## HfTiWVO8 (Pm)
DFT-PBEsol results
cell volume V: 214.5 Å³
number of formula units Z: 1
volume per atom: 17.87 Å³